First-principles data

- cubic yttrium oxide, Sr replacing Y, site at 0 0 0, multiplicity 8, Wyckoff letter a: DD-RSH-CAM (remark: further charges may be stable) transition level above valence band (0/-1) 1.94 eV, transition level below conduction band (0/-1) 5.12 eV
- orthorhombic BaAgAuSe₂ (space group Cmme): r2SCAN+rVV10 hole mass (along a) 0.22 m_e, hole mass (along b) 0.33 m_e, hole mass (along c) 1.6 m_e
- rhombohedral RbK₂Au₃P₂ (space group R3̄m): r2SCAN+rVV10 electrons per atom (filled shells, P 3p) 4.3, band centre from the valence band top (filled shells, P 3p) -2.16 eV
- tetragonal Y₂FeAgC (space group P4/mmm): r2SCAN + spin-orbit coupling orbital moments (spins along c, Fe) 0.051 μB, orbital moments (spins along a, Ag) -0.001 μB
- Pd(IO3)2 (space group Pbca): r2SCAN+rVV10 electron effective mass 2.10 electron masses
- monoclinic C₁₄H₁₈BrNOS (space group P2₁): r2SCAN+rVV10 bulk modulus 11 GPa
- orthorhombic Gd₂OSe₂ (001) surface (space group Pnma), Se-terminated, with Gd, Gd, O, Se and Se beneath, from the bulk band edges: HSE06 surface ionization energy 6.45 eV
- MgHfN2 (space group I41/amd): r2SCAN nearest neighbours (Hf–N) 2.19 Å, nearest neighbours (Mg–N) 2.21 Å
- ZnSiPSb (space group Cc), +1.5% biaxial strain in the (001) plane, other dimensions held: r2SCAN+D3(BJ)-ATM (remark: doubtful) mean electronic relative permittivity 12.40, long-wavelength refractive index (mean over directions) 3.521
- Co₃Cr/a-HfO₂: r2SCAN (remark: a learned potential made the glass; this method failed a lab check: effective work function on HfO₂) effective work function 4.297 eV
- orthorhombic EuCrH₅ (space group Pnma): r2SCAN site moments (Eu) 6.56 μB, site moments (Cr) -1.93 μB
- rhombohedral Co₂BiSbO₆ (space group R3̄), FM: r2SCAN magnetic moment 0.60 μB per atom